First-principles data

r2SCAN run on orthorhombic CuPS (Pbcn) finished: volume = 17.3 Å³/atom
r2SCAN run on monoclinic In2Pd2La (P21/m) finished: plasma frequency = 3.73 eV, rms Fermi velocity = 4.90 ×10⁵ m/s, resistivity times mean free path = 18.3 ×10⁻¹⁶ Ω m², lowest plasma frequency = 2.80 eV, highest plasma frequency = 4.44 eV, resistivity times mean free path along best axis = 13.0 ×10⁻¹⁶ Ω m²
r2SCAN run on tetragonal GaSc (P4/mmm) finished: resistivity times mean free path along worst axis = 18.1 ×10⁻¹⁶ Ω m²
r2SCAN with HSE06 band edges run on monoclinic ZnAg2SiS4 (Pc), point defect V_{Zn} (remark: further charges may be stable) finished: zero phonon line (electron capture at charge 0) = 2.01 eV, relaxation energy (electron capture at charge 0) = 2.22 eV, mean phonon energy (electron capture at charge 0) = 30 meV, classical barrier to nonradiative capture (electron capture at charge 0) = 0.00 eV
r2SCAN run on orthorhombic GaSr2Ge (Amm2) finished: permittivity at 633 nm (ε1) = 7.9, permittivity at 633 nm (ε2) = 18
r2SCAN run on orthorhombic TeO3 (Pnma) finished: mean phonon frequency (Te) = 261 cm-1, mean phonon frequency (O) = 467 cm-1
r2SCAN run on rhombohedral Zr2CO (R-3m), under uniaxial strain of +1% in the [0001] direction, other dimensions fixed finished: mean distance to the nearest neighbour = 2.306 Å, shortest distance from C to its first shell of neighbours = 2.272 Å, longest distance from C to its first shell of neighbours = 2.272 Å
r2SCAN shifted to the HSE06 gap run on Sr3ZnNb2O9 (P-3m1) finished: refractive index at long wavelengths = 2.07, electronic permittivity = 4.28, refractive index at 589 nm = 2.12, birefringence at long wavelengths = 0.020, birefringence at 589 nm = 0.022, Abbe number = 30
r2SCAN+rVV10 run on Na2TlCl3 (Pmc21) finished: field gradient Vzz (Tl) = -2.27 ×10²¹ V/m², field gradient's asymmetry (Tl) = 0.12
r2SCAN run on CeCoSi3 (I4mm) finished: bulk modulus = 119 GPa
PBEsol run on half-Heusler PtScSb (F-43m) finished: volume = 21.0 Å³/atom
r2SCAN+rVV10 run on triclinic C24H12Br2F8N6O2 (P-1) finished: energy above hull = 413 meV/atom, cohesive energy = 5.01 eV/atom, density = 2.02 g/cm³
r2SCAN run on Ni4B3 (Pnma), at 300 K finished: frequency below which heat is carried (50%) = 84 cm-1, frequency below which heat is carried (90%) = 181 cm-1
r2SCAN run on rhombohedral AlIn4N4As (R3m), under uniaxial strain of +2.4% in the [0001] direction, other dimensions fixed finished: mean distance to the nearest neighbour = 2.148 Å, shortest distance from Al to its first shell of neighbours = 1.882 Å, longest distance from Al to its first shell of neighbours = 2.120 Å
r2SCAN run on CrPdAs (P-62m) finished: volume = 15.6 Å³/atom
r2SCAN+rVV10 run on orthorhombic AuK5O2I2 (Pbam) finished: rms displacement at 298 K (K, a) = 0.140 Å, rms displacement at 298 K (K, b) = 0.138 Å, rms displacement at 298 K (K, c) = 0.134 Å, rms displacement at 298 K (Au, a) = 0.109 Å, rms displacement at 298 K (Au, b) = 0.102 Å, rms displacement at 298 K (Au, c) = 0.102 Å
r2SCAN+rVV10 run on RbLiPbO3 (P21/m) finished: volume = 15.7 Å³/atom
r2SCAN run on orthorhombic Pd6LaCa5 (Cmmm) finished: interband ε2 (3 eV) = 6.7, interband ε2 (5 eV) = 4.8
r2SCAN+rVV10 and r2SCAN run on orthorhombic Cs5SiP3 (Pnma) finished: strongest infrared line = 494 cm-1, strongest infrared line's intensity = 859 km/mol, total infrared intensity = 2802 km/mol, highest polar longitudinal frequency = 527 cm-1
r2SCAN run on orthorhombic AlCrB (Cmcm) finished: density = 4.91 g/cm³, energy above competing phases = 1 meV/atom, cohesive energy = 4.75 eV/atom, states at Fermi level = 0.27 per eV per atom
HSE06 run on Ta2Nb4C3N3 (P-3m1), O substituting for N (next to 6 Ta), 1 in 12 finished: density of states within about 0.4 eV of the Fermi level = 0.255 states/eV per atom
HSE06 run on monoclinic Rh15Co8NiS32 (C2/m) (remark: the magnetic order is undecided) finished: magnetic moment = 0.02 μB/atom
r2SCAN shifted to the HSE06 gap run on trigonal WAlScO6 (P-31c) finished: onset of direct absorption at 1 per μm = 4.43 eV, calculated onset above band gap = 0.05 eV, onset of direct absorption at 10 per μm = 4.66 eV, direct absorption at 589 nm = 0.00 per μm, efficiency of an ideal solar cell 0.5 μm thick by direct absorption = 0.0 %
r2SCAN run on cubic SnCo4Zr (F-43m) finished: volume = 13.9 Å³/atom